## glassy W68Y20Al12
DFT (r2SCAN) results
remark: a learned potential made the glass; the alloy has partly unmixed
specific electrical resistance at 300 K (Kubo-Greenwood): 179 μΩ-cm

## amorphous Ca64Ti26La10
DFT (r2SCAN) results
remark: a learned potential made the glass; the alloy has partly unmixed
specific electrical resistance at 300 K (Kubo-Greenwood): 149 μΩ-cm